LaAuCdGe2 (I-4m2, No. 119) by MACE-MPA-0 (machine-learned potential) => K0 75 GPa
Ta2WB4 (Imm2, No. 44) by GGA-PBEsol => K0 328 GPa
V2CrFe (Fm-3m, No. 225) by r²SCAN => K0 113 GPa
La2Ni16Ga (R3m, No. 160) by r²SCAN => K0 153 GPa
Li16Cu5Al11 (F-43m) by GGA-PBEsol => K0 56 GPa
AgPtSbS3 (P2_12_12_1, No. 19) by r²SCAN => K0 30 GPa
LaNiB4 (I4/mmm, No. 139) by r²SCAN => K0 181 GPa
CaPdAu (Imma, No. 74) by SevenNet-0 (machine-learned potential) => K0 96 GPa
TlGaTe2 (I4/mcm, No. 140) by r2SCAN+rVV10 => K0 29 GPa
CaRe2O8 (P-3m1, No. 164) by rVV10 => K0 25 GPa
eta-Hf3N2 by r²SCAN => K0 223 GPa
Nb2W (I4/mmm, No. 139) by r²SCAN => K0 211 GPa
Sc4GeTe3 (Cmmm) by GGA-PBEsol => K0 72 GPa
YFe2GaC (Cmcm, No. 63) by r²SCAN => K0 126 GPa
Ni3GeSi5 (P4/nmm) by r²SCAN => K0 155 GPa
4H-BaMnO3 (P6_3/mmc, No. 194) by r2SCAN+U => K0 132 GPa
La6Co2Ir (P-31m) by r2SCAN+rVV10 => K0 23 GPa
Ce3O (P4/nmm) by GGA-PBEsol => K0 73 GPa
NdPdGa (Pnma, No. 62) by r²SCAN => K0 92 GPa
CaYAlO4 (I4mm, No. 107) by r²SCAN => K0 180 GPa
Ta6Nb2Au (C2/m, No. 12) by r²SCAN => K0 198 GPa
RhPdCuZn (F-43m, No. 216) by r²SCAN => K0 185 GPa
Sc2OS (P-3m1, No. 164) by r²SCAN => K0 110 GPa
K3MoCl6 (P2_1/c, No. 14) by r2SCAN+U+rVV10 => K0 22 GPa